Computed values

NaBiO3 [R3c]
functional: HSE06
calculated band gap: 1.42 eV
expt.: NaBiO3 (R-3): band gap = 2.53 eV

NiFe3O6 [Cmmm], uniaxial strain ε = -1.5% along [001]
functional: HSE06
calculated band gap: 0.00 eV

ZrNb3Si2 [Fmm2], +2% biaxial strain in the (010) plane, other dimensions held
functional: r2SCAN
calculated band gap: 0.00 eV

CrZr3S8 [R-3m]
functional: HSE06
calculated band gap: 0.00 eV

K6Ta3Nb3O12(BO3)4 [P-62m]
functional: HSE06
calculated band gap: 3.83 eV

ordered Cd0.25Hg0.25Zn0.5Te [Pm], (001) plane strained biaxially by +1.2%
functional: HSE06
calculated band gap: 1.10 eV

ordered AlTa0.75Nb0.25O4 [C2]
functional: HSE06
calculated band gap: 4.83 eV

K2S2 (dipotassium disulfide) [P-62m]
functional: GW (G0W0 from r²SCAN)
calculated band gap: 4.04 eV

Rb2PbUTe4 [P2/m]
functional: HSE06
calculated band gap: 1.56 eV

Ga7P2As3Sb2 [R3m], in the unit cell of In7P2As3Sb2
functional: r2SCAN
calculated band gap: 0.00 eV

Li3PSe4 [P-43m]
functional: revTPSS
calculated band gap: 2.28 eV

MgFe2AsO4 [C2/c]
functional: HSE06
calculated band gap: 0.24 eV